First-principles data

monoclinic AgSeF5 in Cc was studied in r²SCAN, where its bulk over shear modulus equals 2.67, its longitudinal sound speed equals 2.35 km/s, its transverse sound speed equals 1.18 km/s, its mean sound speed equals 1.32 km/s, its Debye temperature equals 161 K and its minimum lattice thermal conductivity equals 0.44 W/(m K).
ZrSe2Cl12 in Fdd2 was studied in r2SCAN+rVV10, where its bulk over shear modulus equals 1.67, its longitudinal sound speed equals 2.92 km/s, its transverse sound speed equals 1.69 km/s, its mean sound speed equals 1.87 km/s, its Debye temperature equals 187 K and its minimum lattice thermal conductivity equals 0.40 W/(m K).